{"compound": "RuNaS2", "space_group": "#164", "method": "revTPSS", "cell volume V (Z = 1) [Å³]": 71.06}
{"compound": "Ga2Hf3", "space_group": "#127", "method": "r²SCAN", "volume of the unit cell [Å³]": 191.1, "number of atoms in the cell": 10, "volume per atom [Å³]": 19.11}